First-principles data

With rev-vdW-DF2, we obtain for W$_{2}$CrMn [Fm$\bar{3}$m, no. 225] (remark: doubtful) a Hill-averaged shear modulus G$_{H}$ of 120.3 GPa, an isotropic Young's modulus in the Voigt–Reuss–Hill (VRH) scheme of 319.0 GPa, a c$_{11}$ of 482.9 GPa, a Poisson's ratio (Voigt–Reuss–Hill average) of 0.325, a v$_{L}$ (polycrystal) of 5.611 km/s and a transverse elastic wave velocity in the polycrystal of 2.856 km/s.
With SevenNet-0 (machine-learned potential), we obtain for ordered PbS$_{0.5}$Se$_{0.25}$Te$_{0.25}$ [R$\bar{3}$m, no. 166] (R-3m order with 20% unlike pairs) a Hill-averaged shear modulus G$_{H}$ of 20.06 GPa, an isotropic Young's modulus in the Voigt–Reuss–Hill (VRH) scheme of 52.16 GPa, a c$_{11}$ of 67.75 GPa, a c$_{12}$ of 26.31 GPa, a c$_{13}$ of 35.61 GPa and a c$_{33}$ of 60.90 GPa.
With PET-OMat-S (machine-learned potential), we obtain for Zr$_{2}$TiNbGe$_{2}$ [P$\bar{4}$m2, no. 115] a Hill-averaged shear modulus G$_{H}$ of 42.69 GPa, an isotropic Young's modulus in the Voigt–Reuss–Hill (VRH) scheme of 116.0 GPa, a c$_{11}$ of 164.1 GPa, a c$_{12}$ of 158.7 GPa, a c$_{13}$ of 77.01 GPa and a c$_{33}$ of 271.8 GPa.
Calculations on Co$_{3}$Ag$_{2}$Al [C2/m, no. 12] with SevenNet-0 (machine-learned potential) yield a Hill-averaged shear modulus G$_{H}$ of 31.06 GPa, an isotropic Young's modulus in the Voigt–Reuss–Hill (VRH) scheme of 86.94 GPa, a Poisson's ratio (Voigt–Reuss–Hill average) of 0.400, a v$_{L}$ (polycrystal) of 4.637 km/s, a transverse elastic wave velocity in the polycrystal of 1.896 km/s and a θ$_{D}$ from elastic constants of 268.8 K.
Calculations on Sr$_{5}$Mg [P4/mmm, no. 123] with PET-OMat-S (machine-learned potential) yield a Hill-averaged shear modulus G$_{H}$ of 7.68 GPa, an isotropic Young's modulus in the Voigt–Reuss–Hill (VRH) scheme of 19.28 GPa, a c$_{11}$ of 24.73 GPa, a c$_{12}$ of 4.23 GPa, a c$_{13}$ of 10.48 GPa and a c$_{33}$ of 18.15 GPa.
With vdW-DF3-opt2, we obtain for InSiS$_{3}$ [P$\bar{3}$1m, no. 162] a Hill-averaged shear modulus G$_{H}$ of 20.03 GPa, an isotropic Young's modulus in the Voigt–Reuss–Hill (VRH) scheme of 50.79 GPa, a c$_{11}$ of 118.2 GPa, a c$_{12}$ of 36.84 GPa and a c$_{13}$ of 10.32 GPa.
With PET-MAD-S 1.6 (machine-learned potential), we obtain for Mg$_{2}$Pb$_{3}$GeSn$_{2}$S$_{8}$ [C2/m, no. 12] a Hill-averaged shear modulus G$_{H}$ of 32.84 GPa, an isotropic Young's modulus in the Voigt–Reuss–Hill (VRH) scheme of 83.32 GPa, a Poisson's ratio (Voigt–Reuss–Hill average) of 0.269, a v$_{L}$ (polycrystal) of 4.345 km/s, a transverse elastic wave velocity in the polycrystal of 2.444 km/s and a θ$_{D}$ from elastic constants of 283.3 K.
Calculations on TaV3B4 [P-1] with SevenNet-l3i5 (machine-learned potential) yield a Hill-averaged shear modulus G$_{H}$ of 152.9 GPa, an isotropic Young's modulus in the Voigt–Reuss–Hill (VRH) scheme of 384.2 GPa, a max. Γ phonon freq. (computed cell) of 719.1 1/cm, a relative energy E$_{rel}$ (reference: Cm ordering) of -3.491 meV/atom, a Poisson's ratio (Voigt–Reuss–Hill average) of 0.257 and a v$_{L}$ (polycrystal) of 7.624 km/s.